DFT results

Ga2CrMoO6 [C2/c] by r2SCAN+U => molecular-field ordering temperature 87 K, Curie–Weiss temperature -94 K
SrVF4 [C2/c] by r2SCAN+U => molecular-field ordering temperature 64 K, Curie–Weiss temperature -64 K, magnon bandwidth W 11 meV, maximum magnon velocity v_max 4.5 km s⁻¹, lowest magnon velocity 0.12 km s⁻¹
barium monoferrite (BaFe₂S₄) by r2SCAN => molecular-field ordering temperature 2170 K, Curie–Weiss temperature -2500 K, magnon bandwidth W 262 meV, maximum magnon velocity v_max 110 km s⁻¹, lowest magnon velocity 26 km s⁻¹
Sc₂As [P-62m] by r2SCAN => molecular-field ordering temperature 273 K, Curie–Weiss temperature 269 K, magnon bandwidth W 512 meV
Cs₂MnS₂ [Ibam] by r2SCAN => molecular-field ordering temperature 658 K, Curie–Weiss temperature -683 K
RbTiI₃ [P1] by r2SCAN+U+rVV10 => molecular-field ordering temperature 283 K, Curie–Weiss temperature -270 K, magnon bandwidth W 73 meV
Sr₆Ir(CN₂)₂N₃ [P2₁2₁2] by r2SCAN => molecular-field ordering temperature 95 K, Curie–Weiss temperature -92 K
Zr4FeSi [P4/mcc] by r2SCAN => molecular-field ordering temperature 734 K, Curie–Weiss temperature 734 K
Sc₃Zr₃FeBi₂ [P-62m] by r2SCAN => molecular-field ordering temperature 624 K, Curie–Weiss temperature 624 K
ScIr₃B₂ [P6/mmm] by r2SCAN => molecular-field ordering temperature 292 K, Curie–Weiss temperature 287 K, magnon bandwidth W 886 meV
Y₂ZnGe [P2₁/m] by r2SCAN => molecular-field ordering temperature 127 K, Curie–Weiss temperature 127 K, magnon bandwidth W 285 meV
NiMn₃O₈ [R-3m] by r2SCAN+U+rVV10 => molecular-field ordering temperature 69 K, Curie–Weiss temperature 68 K
Mn₅O₈ [R-3m] by r2SCAN+U => molecular-field ordering temperature 221 K, Curie–Weiss temperature -45 K
SrCaMnS3 [Pnma] by r2SCAN => molecular-field ordering temperature 288 K, Curie–Weiss temperature -340 K, magnon bandwidth W 33 meV
Sr₂MnTe₃ [Pnma] by r2SCAN => molecular-field ordering temperature 148 K, Curie–Weiss temperature -184 K, magnon bandwidth W 17 meV
Ti₂Ni [I4/mcm] by r2SCAN (remark: The state that began with all its spins parallel has lost its moments, and lies 22 meV per spin above this order in r2SCAN, which is far less than parallel spins do in the model. So its spins don't follow the model, and none of these values can be relied on) => molecular-field ordering temperature 548 K, magnon bandwidth W 440 meV
Ba₂CaAsO₆ [Fm-3m] by r2SCAN => molecular-field ordering temperature 167 K, Curie–Weiss temperature 167 K, magnon bandwidth W 711 meV
RaMnO₃ [P6₃/mmc] by r2SCAN => molecular-field ordering temperature 557 K, Curie–Weiss temperature -521 K
TiPt₃Zn₂ [P4/mmm] by r2SCAN => molecular-field ordering temperature 459 K, Curie–Weiss temperature 455 K, magnon bandwidth W 708 meV
CoInZrS₃ [Cmcm] by r2SCAN => molecular-field ordering temperature 140 K, Curie–Weiss temperature -98 K, magnon bandwidth W 48 meV, maximum magnon velocity v_max 17 km s⁻¹
Cr(C₃H₆O)₂(SCN)₂ [P-1] by r2SCAN+rVV10 => molecular-field ordering temperature 172 K, Curie–Weiss temperature -174 K
Li₂CoSi₂O₆ [Fdd2] by r2SCAN+U => molecular-field ordering temperature 6.1 K, Curie–Weiss temperature -6.0 K
V2RhIr [Cmmm] by r2SCAN (remark: The state that began with all its spins parallel has lost its moments, and lies 8.2 meV per spin above this order in r2SCAN, which is far less than parallel spins do in the model. So its spins don't follow the model, and none of these values can be relied on) => molecular-field ordering temperature 146 K, magnon bandwidth W 233 meV
Na₅V₃Cl₁₂ [P-62m] by r2SCAN => molecular-field ordering temperature 101 K, Curie–Weiss temperature 101 K